Comparing methods with experiment: entropy at 300 K

chalcopyrite AgGaS2 (I-42d)
- calculated, PET-OMAD-S (machine-learned potential): 137.2 J/(K mol AgGaS2)
- calculated, DFT (r2SCAN): 137.4 J/(K mol AgGaS2)
- calculated, DFT (PBEsol): 136.1 J/(K mol AgGaS2)
- expt.: 145.1 J/(mol K) (standard entropy, 298 K, EMF)

alpha-MgH2 (P42/mnm)
- calculated, DFT (r2SCAN): 29.77 J/(K mol MgH2)
- calculated, DFT (PBEsol): 32.7 J/(K mol MgH2)
- calculated, DFT (LDA): 32.31 J/(K mol MgH2)
- calculated, PET-OMAD-S (machine-learned potential): 32.58 J/(K mol MgH2)
- expt.: 31.1 J/(mol K) (standard entropy, single crystal, 298 K)
- expt.: 31.09 J/(mol K) (standard entropy, 298.15 K)
- expt.: 31 J/(mol K) (standard entropy, 298 K)

zincite (ZnO)
- calculated, PET-OMAD-S (machine-learned potential): 45.86 J/(K mol ZnO)
- calculated, DFT (PBEsol): 45.24 J/(K mol ZnO)
- expt.: 44 J/(mol K) (standard entropy, 298 K)
- expt.: 43.64 J/(mol K) (standard entropy, zincite, 298 K)

cotunnite-type BaH2
- calculated, DFT (PBEsol): 57.6 J/(K mol BaH2)
- calculated, DFT (r2SCAN): 57.39 J/(K mol BaH2)
- calculated, PET-OMAD-S (machine-learned potential): 58.74 J/(K mol BaH2)
- expt.: 15.4 cal/(mol K) (standard entropy, 298 K)